Calculated properties

Compound, Space group, Functional, Result
SrLaCrTcO6, P21, HSE, cell volume 239.4 Å³; number of formula units Z 2
Li2ZnSn, F-43m, LDA, cell volume 252.5 Å³; number of atoms in the cell 16
Ti3Mo2In, P4/mmm, r²SCAN, cell volume 101.6 Å³; number of atoms in the cell 6
NaRhSe2, R-3m, PET-OMat-S (machine-learned potential), "cell volume (hexagonal axes, 12 atoms) 251.1 Å³"
NiScAlO4, Imma, r²SCAN+U, cell volume (28 atoms) 291.8 Å³; volume per atom 10.42 Å³
ZrNi2Sb, P63/mmc, r²SCAN, cell volume (Z = 2) 126.4 Å³
CdScAlSe3Te, P1, MACE-MPA-0 (machine-learned potential), cell volume (Z = 1) 212.6 Å³
Tl2Ga3P3S3, Pm, optB88-vdW, cell volume 268.5 Å³; number of formula units Z 1; volume per atom 24.41 Å³